{"compound": "amorphous aluminum hafnium oxide (Al0.55Hf0.45O1.725)", "method": "r2SCAN+rVV10", "remark": "a learned potential made the glass", "harmonic heat capacity (500 K) [J/(g K)]": 0.477, "harmonic heat capacity (600 K) [J/(g K)]": 0.498}
{"compound": "auric oxide", "space_group": "Fdd2", "system": "(010) face, O-terminated, with Au beneath, from the bulk band edges", "method": "r²SCAN", "surface electron affinity [eV]": 5.4}
{"compound": "C15 Ir2Sc", "space_group": "Fd-3m", "system": "at the r²SCAN equilibrium geometry", "method": "RPA", "cohesive energy [eV per atom]": 6.87}
{"compound": "Ag5LaBa2S6", "space_group": "C2/m", "method": "r²SCAN", "nearest neighbours (Ag–S) [Å]": 2.40, "nearest neighbours (La–S) [Å]": 2.89, "nearest neighbours (Ba–S) [Å]": 3.19}
{"compound": "C2N4O4Te3", "space_group": "C2/c", "system": "+3% uniaxial strain along [100], other dimensions held", "method": "rVV10", "remark": "doubtful: the cell isn't fully relaxed", "calculated smallest direct gap [eV]": 0.455}
{"compound": "Lu4Ba3O9", "space_group": "R3", "system": "T/K = 300", "method": "r²SCAN", "lattice thermal conductivity (a) [W/(m K)]": 1.6, "lattice thermal conductivity (b) [W/(m K)]": 1.6, "lattice thermal conductivity (c) [W/(m K)]": 1.8}
{"compound": "ruthenium metal", "space_group": "P6_3/mmc", "system": "(10-11) face, Ru-terminated, with Ru and Ru beneath", "method": "r²SCAN", "mean surface energy [J/m²]": 2.96, "mean tensile surface stress averaged over directions [N/m]": 3.0}
{"compound": "InAuBa2", "space_group": "P4/mmm", "method": "r²SCAN", "permittivity at 633 nm (ε1)": -4.7, "permittivity at 633 nm (ε2)": 6.0}
{"compound": "Sb3Se4", "space_group": "C2/m", "method": "r2SCAN+rVV10", "resistivity times mean free path along worst axis [×10⁻¹⁶ Ω m²]": 119}
{"compound": "PtO5P", "space_group": "C2/c", "method": "r²SCAN", "field gradient Vzz (P) [×10²¹ V/m²]": 0.41, "field gradient's asymmetry (P)": 0.24}
{"compound": "Ruddlesden-Popper Ba2ZrO4", "space_group": "I4/mmm", "system": "+3% uniaxial strain along [001]", "method": "HSE", "mean transverse strain [%]": -0.669}
{"compound": "Pb2Cs5S4", "space_group": "C2/m", "method": "r2SCAN+rVV10", "electrons per atom (filled shells, Cs 5p)": 5.9, "band centre from the Fermi level (filled shells, Cs 5p) [eV]": -10.24, "electrons per atom (filled shells, Pb 6s)": 1.8, "band centre from the Fermi level (filled shells, Pb 6s) [eV]": -8.62, "electrons per atom (filled shells, Pb 6p)": 2.1, "electrons per atom (filled shells, S 3p)": 5.1}
{"compound": "Ir5NbMg2B2", "space_group": "P4/mbm", "method": "r²SCAN", "states at Fermi level with spin-orbit coupling [per eV per atom]": 0.29, "cohesive energy with spin-orbit coupling [eV/atom]": 5.94}
{"compound": "C14H17BrN2", "space_group": "P2_1", "method": "r2SCAN+rVV10", "mean electron effective mass [electron masses]": 4.00}
{"compound": "Cd5MgSe6", "space_group": "C222", "method": "r²SCAN", "hole mass (harmonic mean over directions) [m_e]": 0.297}
{"compound": "CrW4NbTiTa", "space_group": "R-3m", "system": "ordered, space group R-3m, 100% unlike pairs", "method": "MACE-MPA-0 (machine-learned potential)", "volume [Å³ per atom]": 16}
{"compound": "Ga4ZnPt3Ba2", "space_group": "P-4m2", "method": "r²SCAN", "interband ε2 (0.5 eV)": 70, "interband ε2 (0.75 eV)": 47, "interband ε2 (1 eV)": 31, "interband ε2 (1.25 eV)": 23, "interband ε2 (1.5 eV)": 23, "interband ε2 (2 eV)": 16}
{"compound": "La8CN3", "space_group": "C2/m", "method": "r2SCAN+rVV10", "site moments (C) [μB]": -0.04}
{"compound": "Hf7Nb12Mo2W7C21", "space_group": "P1", "system": "middle pair", "method": "r²SCAN", "density of states within about 0.4 eV of the Fermi level [states/eV per atom]": 0.294}
{"compound": "La2MgAlO6", "space_group": "R-3", "method": "HSE", "calculated gap of one spin [eV]": 6.34}
{"compound": "TiNbVZn", "space_group": "P4mm", "method": "r²SCAN", "mean interband ε2 from 800 to 2500 nm": 45}
{"compound": "AlTi3C", "space_group": "Pm-3m", "method": "r2SCAN, from the optical spectrum", "plasma energy of the free electrons [eV]": 3.13}
{"compound": "C8H9F8N4NiP", "space_group": "P4/nmm", "method": "r2SCAN+rVV10", "Neel temperature [K]": 26, "mean field temperature [K]": 40, "Curie Weiss temperature [K]": -40, "magnon bandwidth [meV]": 10, "fastest magnon speed [km/s]": 7.9, "slowest magnon speed [km/s]": 4.5}
{"compound": "Cu2HgSiTe4", "space_group": "Pnma", "method": "r2SCAN+rVV10", "calculated band gap [eV]": 0.4}